Simulation summary

Within PET-MAD-S 1.6 (machine-learned potential), hexagonal Mg₂LaCdP₃ (#194) is found to have a unit-cell volume (14 atoms) of 335.9 Å³ and a volume per atom of 23.99 Å³.
KN3 (P4/mmm) was studied in PBEsol, where its cell volume V equals 67.82 Å³, its number of formula units Z equals 1 and its volume per atom equals 16.95 Å³.